Formula, Space group, Theory, Remark, Result
rhombohedral Cd3 Mg2 Se4 Te1, "R3m, no. 160", r2SCAN, -, unit cell volume (hexagonal axes) 873.3 Å³; number of formula units Z 3
cubic Ir1 Mo6 Rh1, "Pm-3, no. 200", r2SCAN+SOC, -, unit cell volume 122.1 Å³; number of formula units Z 1
rhombohedral Lu2 O12 Pb2 W2 Zn1, "R-3, no. 148", PBEsol, -, "unit cell volume (hexagonal axes, 57 atoms) 705.6 Å³"
LiAlSnO4, Imma, r2SCAN, -, unit cell volume (Z = 4) 298.8 Å³; volume per atom 10.67 Å³
A15 V3Sn, -, HSE06, -, unit cell volume (Z = 2) 118.4 Å³
K2PtF6, Fm-3m, r2SCAN+rVV10, -, unit cell volume 538.9 Å³; number of atoms in the cell 36
Au2Ag6P, Immm, BEEF-vdW, -, unit cell volume (18 atoms) 328.7 Å³; volume per atom 18.26 Å³
orthorhombic As1 Cs2 P2, "Fmmm, no. 69", r2SCAN+rVV10, -, unit cell volume 1450 Å³; number of atoms in the cell 40; volume per atom 36.24 Å³
Cs3Bi2(PO4)3, C2/c, r2SCAN, -, unit cell volume (Z = 4) 1325 Å³
orthorhombic Ag3 Al2 F10 Tl1, "Pmm2, no. 25", rev-vdW-DF2, -, unit cell volume (Z = 1) 252.3 Å³
cubic perovskite CsPbF3, -, PET-OMat-S (machine-learned potential), -, unit cell volume 117.7 Å³; number of formula units Z 1
tetragonal Au1 Ba4 Bi2 Cu1, "P4/mmm, no. 123", PET-OMat-S (machine-learned potential), -, unit cell volume 297.6 Å³; number of atoms in the cell 8; volume per atom 37.20 Å³
ZnSO4·7H2O, P212121, MS2, -, unit cell volume (Z = 4) 968.8 Å³; volume per atom 8.970 Å³
monoclinic Fe1 Ni2 Pd1 Pt4, "Pm, no. 6", EAM (force field), -, unit cell volume (8 atoms) 106.8 Å³; volume per atom 13.35 Å³
tetragonal La1 Ni2 P2, "I4/mmm, no. 139", PBEsol, -, unit cell volume 149.2 Å³; number of atoms in the cell 10
VMnPd6, P4/mmm, HSE06, doubtful, unit cell volume 119.7 Å³; number of atoms in the cell 8